Ir1 Ta1 Ti4 in C2/m by DFT-r2SCAN → conventional cell volume 195.5 Å³, number of formula units Z 2
Cu5 In4 Ni3 in P-3m1 by DFT-PBEsol → unit cell volume 168.1 Å³, number of atoms in the cell 12, volume per atom 14.01 Å³
Ba3Dy2P4S16 in Pbcn by revPBE → volume of the conventional unit cell 2730 Å³, number of atoms in the cell 100
ordered PtSe1.5S0.5 in P2/m by r2SCAN+D3(BJ) → volume of the unit cell 252.5 Å³, number of atoms in the cell 12, volume per atom 21.04 Å³